DFT results

Compound; Space group; Functional; Formation enthalpy [eV atom⁻¹]; experiment
hafnium titanium nitride (Hf₃TiN₅); C2/m, monoclinic; r2SCAN; -1.86; -
beta-selenium tetrachloride; -; r²SCANh; -0.41; formation enthalpy -188.4 kJ/mol (298 K)
Li4Sn3O8; R-3m; r2SCAN; -1.89; -
intermetallic V₅WAl₂; P4̄m2, tetragonal; r2SCAN; -0.17; -